Computed values

* SrPtSb-type BaPtAs: isotropic Eliashberg theory in PBEsol, with spin-orbit coupling superconducting temperature by isotropic Eliashberg theory, with spin-orbit coupling 5.4 K